DFT results

crystal & symmetry & case & method & remark & result \\
\hline
glassy zinc indium tin oxide (Zn$_{0.43}$In$_{0.33}$Sn$_{0.24}$O$_{1.405}$) & - & - & r2SCAN+rVV10 & a learned potential made the glass & ρ 6.34 g/cm³ \\
Rb$_2$Bi$_2$(SeO$_3$)$_3$F$_2$ & Cm, monoclinic & Rb antisite on the Bi site, 2a site (0.71, 0, 0.18), most favorable growth conditions for the defect & r2SCAN with HSE06 band edges & further charges may be stable & ΔH$_f$ (E$_F$ = E$_{VBM}$ + E$_g$/2) -0.23 eV \\
SrS3 & Aea2 & +2.4% biaxial strain in the (001) plane & B3LYP & - & calculated smallest direct gap 2.600 eV \\
Hf$_6$PtC$_4$ & Cmcm, orthorhombic & - & r2SCAN+rVV10 & - & B$_0$ 212 GPa \\
Ba2CeScO6 & I4/m & - & r²SCAN & - & saturation magnetisation μ_0M_s 0.074 T; spin polarisation P(E$_F$) -99 % \\
Ca$_3$CdF$_8$ & Pm$\bar{3}$m, cubic & - & r²SCAN & - & distance between the nearest calcium and fluorine atoms 2.35 Å; distance between the nearest cadmium and fluorine atoms 2.35 Å \\
RbSc$_5$Te$_8$ & C2/m, monoclinic & - & HSE & - & calculated smallest direct band-gap energy E$_g$,dir 1.17 eV; bandgap calculated with spin–orbit coupling (SOC) 0.70 eV; calculated smallest direct gap including spin–orbit coupling (SOC) 0.90 eV \\
Ge$_3$H & R$\bar{3}$m, rhombohedral & - & r2SCAN+rVV10 & - & CBM effective mass 0.11 m₀ \\
La$_5$AuSe$_4$ (001) & Immm, orthorhombic & outermost layer a half-occupied layer of LaSe, subsurface LaSe, LaSe and LaAu & r2SCAN+rVV10 & - & work function φ 2.21 eV \\
Ba$_2$CaSr$_3$F$_6$ & C2/m, monoclinic & - & rev-vdW-DF2 & doubtful: it includes the strain energy of another functional's geometry & heat of formation -2.97 eV atom⁻¹ \\
Bi$_{15}$Po$_2$O$_{16}$Cl$_{15}$ & P4mm, tetragonal & - & HSE06+D3 & - & heat of formation -1.26 eV atom⁻¹ \\
thiospinel CuV$_2$S$_4$ & - & - & HSE06+D3 & - & heat of formation -1.02 eV atom⁻¹ \\
Ni$_2$HfSe$_3$ & P2$_1$/m, monoclinic & - & r2SCAN+rVV10 & - & partial DOS of Ni 3d states at E$_F$ per eV and Ni atom 0.95; partial DOS of Hf 5d states at E$_F$ per eV and Hf atom 0.24; partial DOS of Se 4p states at E$_F$ per eV and Se atom 0.29 \\
Gd$_3$RhZn$_2$ & P4/mmm, tetragonal & - & r²SCAN & - & aggregate shear-wave velocity V$_S$ 1.792 km/s; Debye characteristic temperature from elastic data 213.1 K \\
Ca2Pd3Zn & R-3m & - & r²SCAN & - & total magnetic moment per atom 0.00 μB/atom \\
UBC (uranium borocarbide) & Cmcm, orthorhombic & ε$_{biax}$ = +0.8% in the (001) plane & PET-OMat-S (machine-learned potential) & without LO-TO splitting & top zone-centre optical mode 935 cm⁻¹ \\
Cd(0001) on TiO2-terminated SrTiO$_3$(001) & - & - & r2SCAN+rVV10 & this method failed a lab check: a work of adhesion's change between two substrates & ideal work of separation 0.68 J m-2; work of adhesion W$_{ad}$ (at most 2γ_metal) 0.68 J m-2; equilibrium wetting angle θ$_{eq}$ 62 ° \\
BaSrY2Al2Ti2O12 & Cm & - & r²SCAN & - & r2SCAN electronic dielectric constant 4.78 \\
Ho5In3 & P63/mcm & - & r²SCAN & - & EFG V$_{zz}$ (In) 15.6 ×10²¹ V/m²; η of the EFG at In 0.23; magnitude of e²qQ/h at the In site 290 MHz; highest nuclear quadrupole resonance frequency of indium 48.2 MHz \\
Tl$_8$Se$_3$Br$_2$ & C2/m, monoclinic & - & r2SCAN+rVV10 & - & calculated smallest direct band-gap energy E$_g$,dir 0.97 eV; bandgap calculated with spin–orbit coupling (SOC) 0.75 eV \\
BeInAlSe$_4$ & I$\bar{4}$, tetragonal & - & r²SCAN & - & heat of formation -0.88 eV atom⁻¹ \\
largely disordered CdPt–a-HfSiO$_4$ interface, with 7 interfacial O atoms per nm² & - & - & r2SCAN with HSE06 band edges & a learned potential made the glass; doubtful & Schottky barrier height for holes 2.984 eV \\
Mg$_5$Pd & Pmma, orthorhombic & - & r²SCAN & - & ρ × λ (worst axis) 14.4 ×10⁻¹⁶ Ω m² \\
NbRuGa & P63/mmc & - & r²SCAN & - & interband ε$_2$ at 0.5 eV 59; interband ε$_2$ at 0.75 eV 39; interband ε$_2$ at 1 eV 38; interband ε$_2$ at 1.25 eV 44; interband ε$_2$ at 1.5 eV 37; interband ε$_2$ at 2 eV 26 \\